Calculated properties

At the DFT-r2SCAN level, K$_{6}$Be$_{4}$O(CO$_{3}$)$_{6}$ (space group R$\bar{3}$) shows an elastic stiffness C11 of 48.1 GPa, an elastic stiffness C12 of 20.5 GPa, an elastic stiffness C13 of 25.6 GPa, an elastic stiffness C33 of 42.3 GPa, an elastic stiffness C44 of 11.6 GPa and an elastic stiffness C14 of -3.1 GPa.

According to WC, TiV2Mn (space group Immm) has a N(E) within ~0.4 eV of E$_{F}$ of 1.041 states/eV per atom.

According to r²SCAN+rVV10, RbEuGeS$_{4}$ (space group P2$_{1}$) has a europium 5d density of states at the Fermi energy per eV per europium atom of 0.038, a europium 4f density of states at the Fermi energy per eV per europium atom of 1.20, a germanium 4s density of states at the Fermi energy per eV per germanium atom of 0.002, a germanium 4p density of states at the Fermi energy per eV per germanium atom of 0.005 and a sulfur 3p density of states at the Fermi energy per eV per sulfur atom of 0.20.

According to a thermal average over PBEsol's bands (fitted to HSE06's), Ba$_{2}$Sc$_{2}$O$_{5}$ (barium scandium oxide) (space group Pbam) has a m*$_{cond}$ (electrons, HSE06 bands) of 1.090 mₑ.

According to DFT-r2SCAN, rubidium bromate (RbBrO$_{3}$) (space group R3m) (remark: signs depend on the cell's orientation) has a second-order NLO tensor element d$_{33}$ of 1.98 pm/V, a second-order NLO tensor element d$_{31}$ of 1.52 pm/V and a second-order NLO tensor element d$_{22}$ of -0.68 pm/V.

At the DFT-r2SCAN level, intermetallic V$_{2}$RuRh$_{3}$ (space group P2/m) shows a principal EFG component V$_{zz}$ at the V site of 1.36 ×10²¹ V/m², an EFG asymmetry parameter η at the V site of 0.38, a V quadrupolar coupling constant C$_{Q}$ (absolute value) of 1.71 MHz, a highest V NQR frequency of 0.361 MHz, a principal EFG component V$_{zz}$ at the Ru site of -3.16 ×10²¹ V/m² and an EFG asymmetry parameter η at the Ru site of 0.54.

According to vdW-DF-cx, B20 PdAl has a N(E) within ~0.2 eV of E$_{F}$ of 0.269 states/eV per atom.

At the r²SCAN+rVV10 level, CsZr6B3Te6 (space group P-31m) shows a volume of 28 A^3/atom.

At the r²SCAN with HSE06 band edges level, an Au interstitial defect in diamond-cubic germanium (in the growth environment that most promotes this defect) shows a defect formation enthalpy with the Fermi energy at midgap of 2.76 eV.

At the DFT-r2SCAN level, intermetallic K$_{3}$Hg$_{2}$ (space group Immm) shows a VLT (10 nm film) of 82 %, a spectral width of the hyperbolic regime of 0.00 eV and an average interband ε₂ between 800 and 2500 nm of 17.

At the r²SCAN+rVV10 level, the Cd(0001)/litharge-structured SnO(001) interface (remark: this method failed a lab check: a work of adhesion's change between two substrates) shows an ideal work of separation of 0.38 J m-2, an adhesion work (no more than twice the surface energy of the metal) of 0.38 J m-2 and an equilibrium wetting angle θ$_{eq}$ of 100 deg.

According to r²SCAN+U, Ce$_{2}$Hf$_{2}$O$_{7}$ pyrochlore has an average Bader volume per Ce atom of 17.6 Å³, an average Bader volume per Hf atom of 10.0 Å³ and an average Bader volume per O atom of 14.1 Å³.